Computed values

R-3c Zr3O(0001) on Fm-3m YP(100) was studied in r²SCAN+rVV10, where its work of separation equals 2.65 J/m², its smallest cross-interface atomic separation equals 2.69 Å and its work function of Zr3O minus that of YP equals 0.39 eV.
NbSI [F-43m] was studied in r²SCAN+rVV10, where its S quadrupolar coupling magnitude equals 3.15 MHz, its maximum sulfur nuclear quadrupole resonance (NQR) frequency equals 1.62 MHz, its main component V_zz of the EFG tensor at I equals -16.8 ×10²¹ V/m², its η_Q(I) equals 0.05, its I quadrupolar coupling magnitude equals 280 MHz and its maximum iodine nuclear quadrupole resonance (NQR) frequency equals 83.9 MHz.
Ca3Pd2Cu7 [R-3m] was studied in r²SCAN, where its Bader partial charge averaged over Ca sites equals 1.33 e, its Bader partial charge averaged over Pd sites equals -0.61 e and its Bader partial charge averaged over Cu sites equals -0.40 e.
a (10-10)-oriented Sr5Mg surface [R32] (8.1 Å slab) was studied in PET-OMAD-S (machine-learned potential), where its γ_surf equals 0.28 J/m².